DFT results

| Compound | Symmetry | Theory | Result |
|---|---|---|---|
| BaSrIn2Al2 | P4mm | r²SCAN | cell volume V 180.8 Å³; number of formula units Z 1 |
| ZrTiSi2 | Pmmm, no. 47 | PET-OMAD-S (machine-learned potential) | cell volume V (4 atoms) 63.14 Å³; volume per atom 15.78 Å³ |
| V2Os3 | I4/mmm | PET-OMat-S (machine-learned potential) | cell volume V 141.1 Å³; number of formula units Z 2 |
| Mg5SnO6 | Cm, no. 8 | SevenNet-0 (machine-learned potential) | cell volume V (Z = 2) 322.5 Å³ |
| Sr2Ni3ZnGe4 | P-4m2, no. 115 | HSE12 | cell volume V (Z = 1) 177.7 Å³; volume per atom 17.77 Å³ |
| Al3BN4 | Cm, no. 8 | HSE06 | cell volume V (16 atoms) 147.5 Å³ |
| MgPb2ZnSe4 | P-42m | HSE06 | cell volume V 253.5 Å³; number of formula units Z 1 |
| PrTbO2Br2 | P4mm, no. 99 | r2SCAN+rVV10 | cell volume V 123.0 Å³; number of formula units Z 1 |